NbMoCN in P-3m1, (2,2) superlattice
functional: PBEsol+DMFT
Sommerfeld parameter γ: 6.960 mJ/(mol K²)

YTa2Si2 in I4/mmm
functional: r2SCAN
convex hull distance ΔE_hull: 56 meV/atom
cohesion energy: 6.56 eV atom⁻¹
DOS at E_F: 0.31 per eV per atom
unrenormalised electronic heat capacity coefficient: 3.70 mJ/(mol K²)
mass density: 9.01 g/cm^3
formation energy per atom including spin-orbit coupling: -0.686 eV atom⁻¹

α-praseodymium metaborate (PrB3O6)
functional: r2SCAN
vibrational entropy S_vib at T = 50 K: 7 J/(mol K)
vibrational entropy S_vib at T = 100 K: 31 J/(mol K)
vibrational entropy S_vib at T = 200 K: 85 J/(mol K)
vibrational entropy S_vib at T = 298 K: 134 J/(mol K)
vibrational entropy S_vib at T = 600 K: 256 J/(mol K)
vibrational entropy S_vib at T = 1000 K: 367 J/(mol K)

tetragonal spinel lithium zinc niobate (LiZnNbO4) in P4322
functional: r2SCAN
molar heat capacity at constant volume at 50 K: 17.5 J/(mol K)
molar heat capacity at constant volume at 100 K: 52.5 J/(mol K)
molar heat capacity at constant volume at 200 K: 105.0 J/(mol K)
molar heat capacity at constant volume at 298 K: 133.0 J/(mol K)
molar heat capacity at constant volume at 600 K: 161.7 J/(mol K)
molar heat capacity at constant volume at 1000 K: 169.4 J/(mol K)

Ta2VC3 in P-3m1
functional: PBEsol+DMFT
Sommerfeld parameter γ: 6.834 mJ/(mol K²)

Sc2TaRh3 in Cmmm
functional: r2SCAN
convex hull distance ΔE_hull: 73 meV/atom
cohesion energy: 6.21 eV atom⁻¹
DOS at E_F: 0.74 per eV per atom
unrenormalised electronic heat capacity coefficient: 10.38 mJ/(mol K²)
mass density: 9.74 g/cm^3
formation energy per atom including spin-orbit coupling: -0.820 eV atom⁻¹

CrCoB in Fmmm
functional: PBEsol+DMFT
Sommerfeld parameter γ: 16.146 mJ/(mol K²)

TaW2Co in Fm-3m
functional: PBEsol+DMFT
remark: not the ground state
Sommerfeld parameter γ: 20.700 mJ/(mol K²)

Pd8Al2S in C2/m
functional: r2SCAN
convex hull distance ΔE_hull: 32 meV/atom
cohesion energy: 4.44 eV atom⁻¹
DOS at E_F: 0.38 per eV per atom
unrenormalised electronic heat capacity coefficient: 9.7 mJ/(mol K²)
mass density: 9.55 g/cm^3

La2Pd2Au3 in C2/m, +1.5% biaxial strain parallel to (010), zero out-of-plane strain
functional: PBEsol+DMFT
Sommerfeld parameter γ: 6.664 mJ/(mol K²)

Hf2ZrCo2Si3 in Cmcm
functional: r2SCAN
convex hull distance ΔE_hull: 19 meV/atom
cohesion energy: 6.06 eV atom⁻¹
DOS at E_F: 0.52 per eV per atom
unrenormalised electronic heat capacity coefficient: 9.92 mJ/(mol K²)
mass density: 8.89 g/cm^3
formation energy per atom including spin-orbit coupling: -0.830 eV atom⁻¹

NiCrO4·H2O in C2/c
functional: r2SCAN+U
molar heat capacity at constant volume at 50 K: 20.7 J/(mol K)
molar heat capacity at constant volume at 100 K: 57.6 J/(mol K)
molar heat capacity at constant volume at 200 K: 108.0 J/(mol K)
molar heat capacity at constant volume at 298 K: 136.8 J/(mol K)
molar heat capacity at constant volume at 600 K: 179.1 J/(mol K)
molar heat capacity at constant volume at 1000 K: 198.9 J/(mol K)